First-principles data

Calculations on LaAg3Sb2 (space group P-3m1) with SevenNet-0 (machine-learned potential) yield a unit cell volume (Z = 1) of 143.6 Å³.
Calculations on ZnPd2In (space group Fm-3m) with DFT (r2SCAN) yield a unit cell volume (16 atoms) of 253.1 Å³.
With DFT (r2SCAN), we obtain for Cd$_3$S$_2$Se$_2$Sn (space group R3m) a unit cell volume (hexagonal axes) of 543.2 Å³ and a number of formula units Z of 3.
Calculations on Al$_4$Ir$_2$Pt$_5$Y (space group I4/mmm) with DFT (r2SCAN) yield a unit cell volume of 360.7 Å³ and a number of formula units Z of 2.
With PET-OMAD-S (machine-learned potential), we obtain for ordered Zr$_{0.25}$Ti$_{0.75}$O$_2$ (space group P$\bar{4}$m2) a unit cell volume of 144.0 Å³ and a number of atoms in the cell of 12.
With BLYP, we obtain for orthopyroxene-type manganese metagermanate a unit cell volume (80 atoms) of 1059 Å³.
With WC, we obtain for Lu$_2$PbPd$_2$ (space group P4/mbm) a unit cell volume of 209.3 Å³ and a number of formula units Z of 2.
With DFT (r2SCAN), we obtain for Fe6Ga2N (space group Fm-3m) a unit cell volume (36 atoms) of 416.7 Å³.
With PET-OMAD-S (machine-learned potential), we obtain for ScTiZn (space group P4/nmm) a unit cell volume of 106.6 Å³ and a number of atoms in the cell of 6.
With GFN1-xTB (tight binding), we obtain for InGaAl4P6 (space group P3m1) a unit cell volume (12 atoms) of 268.4 Å³.
With rev-vdW-DF2, we obtain for ordered BiSbS$_{1.5}$Te$_{0.5}$Se (space group Pm) a unit cell volume of 550.3 Å³ and a number of atoms in the cell of 20.
Calculations on IMnO$_2$Sb (space group P2$_1$/m) with DFT (PBEsol) (remark: not the ground state) yield a unit cell volume (Z = 2) of 204.1 Å³ and a volume per atom of 20.41 Å³.